First-principles data

the (102) monoclinic AgAuS4 surface (P2/c) (2 S termination above AgAu, from the bulk band edges) was studied in HSE06, where its surface electron affinity equals 5.05 eV.

the (101) tetragonal MgBeTe2 surface (I-42d) (a half layer of Te termination above Be, from the bulk band edges) was studied in r2SCAN+rVV10, where its surface electron affinity equals 3.89 eV.

The (010) surface of Cs2Al2As2O7 (Imm2) (ending in half a plane of Cs2O over AlO, from the bulk band edges) was studied in r2SCAN, where its surface electron affinity equals 0.80 eV.

The (310) surface of tetragonal K3O(NO2) (I4cm) (O termination above a half layer of N and K, from the bulk band edges) was studied in HSE06, where its surface electron affinity equals 1.86 eV.

the (010) monoclinic Ag3HfF7 surface (Cm) (AgF termination above F, from the bulk band edges) was studied in r2SCAN, where its surface electron affinity equals 4.58 eV.

the (100) tetragonal Cs2N3Br surface (P4/mbm) (6.3 Å film) was studied in r2SCAN, where its surface electron affinity equals 0.71 eV.

the (010) monoclinic Ga2AlP2Sb surface (Cm) (8.0 Å film) was studied in HSE06, where its surface electron affinity equals 3.90 eV.

the (10-10) hexagonal cuprous ferrite surface (CuO2 termination above 2 Fe, from the bulk band edges) was studied in r2SCAN+U, where its surface electron affinity equals 4.28 eV.

the (101) tetragonal Hf3GeO8 surface (I-42m) (O termination above Hf, from the bulk band edges) was studied in r2SCAN, where its surface electron affinity equals 1.69 eV.

A freestanding sheet of monoclinic ZrSnSe4 (P2/c) (1 layer) was studied in vdW-DF2, where its surface electron affinity equals 6.03 eV.

Within r2SCAN+D4, the (10-10) trigonal MgZn2F6 surface (P-31m) (17.7 Å film) is found to have a surface electron affinity of 2.87 eV.

Within r2SCAN+rVV10, the (11-1) surface of monoclinic bismuth oxyselenide (Bi2O2Se) (C2/c) (Se termination above BiO, from the bulk band edges) is found to have a surface electron affinity of 3.80 eV.

the (001) orthorhombic MgCl2·H2O surface (Pnma) (H termination above O, from the bulk band edges) was studied in r2SCAN+rVV10, where its surface electron affinity equals 0.72 eV.

The (010) surface of LiAlCl4 (P21/c) (ending in Li over Cl, from the bulk band edges) was studied in HSE06, where its surface electron affinity equals 1.86 eV.

Within HISS, the (001) surface of orthorhombic yttrium(III) telluride (Y2Te3) (Fddd) (12.9 Å film) is found to have a surface electron affinity of 3.67 eV.

Within r2SCAN, the (111) monoclinic Ca2ScTaN4 surface (P2/m) (2 N termination above Ca2ScTa, from the bulk band edges) is found to have a surface electron affinity of 3.01 eV.